Simulation summary

r2SCAN meta-GGA run on monoclinic scandium(III) sulfide (No. 15), at 600 K finished: lattice thermal conductivity within one 100 nm grain (a) = 1.8 W/(m K), lattice thermal conductivity within one 100 nm grain (b) = 1.9 W/(m K), lattice thermal conductivity within one 100 nm grain (c) = 2.3 W/(m K)
r2SCAN meta-GGA run on BaGa2B2O7 (Cmcm), at 600 K finished: lattice thermal conductivity within one 100 nm grain (a) = 1.6 W/(m K), lattice thermal conductivity within one 100 nm grain (b) = 1.8 W/(m K), lattice thermal conductivity within one 100 nm grain (c) = 2.0 W/(m K)
r2SCAN meta-GGA run on monoclinic Mg3SeS2 (No. 9), at 300 K finished: lattice thermal conductivity within one 100 nm grain (a) = 7.2 W/(m K), lattice thermal conductivity within one 100 nm grain (b) = 6.1 W/(m K), lattice thermal conductivity within one 100 nm grain (c) = 7.5 W/(m K)
r2SCAN meta-GGA run on calcite-type scandium borate, at 300 K finished: lattice thermal conductivity within one 100 nm grain (a) = 13 W/(m K), lattice thermal conductivity within one 100 nm grain (b) = 13 W/(m K), lattice thermal conductivity within one 100 nm grain (c) = 11 W/(m K)
r2SCAN+rVV10 run on monoclinic HfTl2Se3 (No. 11), at 300 K finished: lattice thermal conductivity within one 100 nm grain (a) = 0.43 W/(m K), lattice thermal conductivity within one 100 nm grain (b) = 0.96 W/(m K), lattice thermal conductivity within one 100 nm grain (c) = 0.37 W/(m K)
r2SCAN+rVV10 run on monoclinic IrGaS3 (No. 11), at 600 K finished: lattice thermal conductivity within one 100 nm grain (a) = 3.3 W/(m K), lattice thermal conductivity within one 100 nm grain (b) = 9.7 W/(m K), lattice thermal conductivity within one 100 nm grain (c) = 0.51 W/(m K)
r2SCAN+rVV10 run on tetragonal NaCsTe (No. 129), at 300 K finished: lattice thermal conductivity within one 100 nm grain (a) = 1.1 W/(m K), lattice thermal conductivity within one 100 nm grain (b) = 1.1 W/(m K), lattice thermal conductivity within one 100 nm grain (c) = 0.62 W/(m K)
r2SCAN meta-GGA run on Rb2BiMoO4(PO4) (Ibca), at 300 K finished: lattice thermal conductivity within one 100 nm grain (a) = 0.74 W/(m K), lattice thermal conductivity within one 100 nm grain (b) = 0.77 W/(m K), lattice thermal conductivity within one 100 nm grain (c) = 0.54 W/(m K)
r2SCAN meta-GGA run on benitoite-type SnBaSi3O9, at 600 K finished: lattice thermal conductivity within one 100 nm grain (a) = 1.4 W/(m K), lattice thermal conductivity within one 100 nm grain (b) = 1.4 W/(m K), lattice thermal conductivity within one 100 nm grain (c) = 2.2 W/(m K)
r2SCAN meta-GGA run on rhombohedral TaBa3NaO6 (No. 167), at 600 K finished: lattice thermal conductivity within one 100 nm grain (a) = 1.6 W/(m K), lattice thermal conductivity within one 100 nm grain (b) = 1.6 W/(m K), lattice thermal conductivity within one 100 nm grain (c) = 1.7 W/(m K)
r2SCAN+U run on NiMoO4 (Cmcm), at 300 K finished: lattice thermal conductivity within one 100 nm grain (a) = 6.8 W/(m K), lattice thermal conductivity within one 100 nm grain (b) = 5.6 W/(m K), lattice thermal conductivity within one 100 nm grain (c) = 5.8 W/(m K)
r2SCAN meta-GGA run on CeCuH4 (Ama2), at 300 K (remark: metallic, and in good metals electrons carry most of the heat; the lattice part leaves out scattering by electrons, so may be too high) finished: lattice thermal conductivity within one 100 nm grain (a) = 6.6 W/(m K), lattice thermal conductivity within one 100 nm grain (b) = 6.5 W/(m K), lattice thermal conductivity within one 100 nm grain (c) = 7.0 W/(m K)
r2SCAN meta-GGA run on rhombohedral Rb2PtI6O18 (No. 148), at 300 K finished: lattice thermal conductivity within one 100 nm grain (a) = 1.1 W/(m K), lattice thermal conductivity within one 100 nm grain (b) = 1.1 W/(m K), lattice thermal conductivity within one 100 nm grain (c) = 1.1 W/(m K)
r2SCAN meta-GGA run on monoclinic ZrK2Ge2O7 (No. 15), at 600 K finished: lattice thermal conductivity within one 100 nm grain (a) = 1.4 W/(m K), lattice thermal conductivity within one 100 nm grain (b) = 1.4 W/(m K), lattice thermal conductivity within one 100 nm grain (c) = 1.3 W/(m K)
r2SCAN meta-GGA run on PdCuAsO (P4/nmm), at 300 K (remark: metallic, and in good metals electrons carry most of the heat; the lattice part leaves out scattering by electrons, so may be too high) finished: lattice thermal conductivity within one 100 nm grain (a) = 5.1 W/(m K), lattice thermal conductivity within one 100 nm grain (b) = 5.1 W/(m K), lattice thermal conductivity within one 100 nm grain (c) = 0.70 W/(m K)
r2SCAN meta-GGA run on CaSc2O4 (Pnma), at 300 K finished: lattice thermal conductivity within one 100 nm grain (a) = 3.5 W/(m K), lattice thermal conductivity within one 100 nm grain (b) = 9.1 W/(m K), lattice thermal conductivity within one 100 nm grain (c) = 3.6 W/(m K)
r2SCAN meta-GGA run on CsNaTiO3 (Cmcm), at 600 K finished: lattice thermal conductivity within one 100 nm grain (a) = 1.7 W/(m K), lattice thermal conductivity within one 100 nm grain (b) = 0.96 W/(m K), lattice thermal conductivity within one 100 nm grain (c) = 3.8 W/(m K)
r2SCAN meta-GGA run on SrCaSi (Pnma), at 300 K finished: lattice thermal conductivity within one 100 nm grain (a) = 1.6 W/(m K), lattice thermal conductivity within one 100 nm grain (b) = 1.9 W/(m K), lattice thermal conductivity within one 100 nm grain (c) = 1.8 W/(m K)
r2SCAN+U run on trigonal chromium potassium sulfate (No. 147), at 300 K finished: lattice thermal conductivity within one 100 nm grain (c) = 0.60 W/(m K)
r2SCAN+rVV10 run on tetragonal AlPSe4 (No. 112), at 300 K finished: lattice thermal conductivity within one 100 nm grain (a) = 2.2 W/(m K), lattice thermal conductivity within one 100 nm grain (b) = 2.2 W/(m K), lattice thermal conductivity within one 100 nm grain (c) = 0.45 W/(m K)
r2SCAN+U run on NiMn2Ti3(PO4)6 (R3), at 300 K finished: lattice thermal conductivity within one 100 nm grain (a) = 1.9 W/(m K), lattice thermal conductivity within one 100 nm grain (b) = 1.9 W/(m K), lattice thermal conductivity within one 100 nm grain (c) = 1.7 W/(m K)
r2SCAN meta-GGA run on monoclinic potassium yttrium tungstate, at 300 K finished: lattice thermal conductivity within one 100 nm grain (a) = 2.0 W/(m K), lattice thermal conductivity within one 100 nm grain (b) = 1.6 W/(m K), lattice thermal conductivity within one 100 nm grain (c) = 2.8 W/(m K)
r2SCAN meta-GGA run on orthorhombic La2OS2 (No. 62), at 300 K finished: lattice thermal conductivity within one 100 nm grain (a) = 0.94 W/(m K), lattice thermal conductivity within one 100 nm grain (b) = 3.7 W/(m K), lattice thermal conductivity within one 100 nm grain (c) = 1.6 W/(m K)
r2SCAN meta-GGA run on triclinic Ba3Si2B6O16 (No. 2), at 600 K finished: lattice thermal conductivity within one 100 nm grain (a) = 2.4 W/(m K), lattice thermal conductivity within one 100 nm grain (b) = 1.1 W/(m K), lattice thermal conductivity within one 100 nm grain (c) = 2.4 W/(m K)